DFT (r2SCAN) predicts that LaCu2In5 [Immm] has a conventional cell volume of 357.3 Å³ and a number of formula units Z of 2.

DFT-PBE gives BeGePAs [R3m] a cell volume V (hexagonal axes, Z = 3) of 227.5 Å³ and a volume per atom of 18.95 Å³.

r2SCAN+rVV10 gives AgFeCrO5 [C2/c] a unit-cell volume (32 atoms) of 381.4 Å³.

PET-OMAD-S (machine-learned potential) predicts that Mo3AsP2 [R32] has a unit-cell volume (hexagonal axes) of 263.5 Å³, a number of formula units Z of 3 and a volume per atom of 14.64 Å³.

vdW-DF3-opt2 predicts that Bi3O4Cl [C2/c] has a unit cell volume (Z = 4) of 595.2 Å³.

rev-vdW-DF2 predicts that MnCoSb3 [Cmmm] has a unit-cell volume (20 atoms) of 418.9 Å³.

DFT (r2SCAN) predicts that WSiO4 [I-4m2] has a unit-cell volume (Z = 2) of 128.6 Å³.

r2SCAN+D3(BJ)-ATM+SOC gives AgGaP2Se5S [P1] a unit-cell volume of 233.7 Å³, a number of atoms in the cell of 10 and a volume per atom of 23.37 Å³.

DFT (r2SCAN) predicts that Nb2Ga7C [R-3m] has a volume of the unit cell (hexagonal axes, 30 atoms) of 492.6 Å³.

r2SCAN+rVV10 predicts that NaV2F6 [C2/m] has a cell volume (Z = 2) of 225.0 Å³ and a volume per atom of 12.50 Å³.

r2SCAN+rVV10 gives RhSbAs [P2_1/c] a conventional cell volume (Z = 4) of 234.2 Å³.

DFT (r2SCAN) gives In2TeS4 [I4/m] a volume of the unit cell (Z = 2) of 373.2 Å³ and a volume per atom of 26.66 Å³.